{"formula": "AgRhS2", "sg": "P3m1, trigonal", "xc": "RPA@r2SCAN", "relative energy vs. the R-3m polymorph [meV/atom]": 55.74}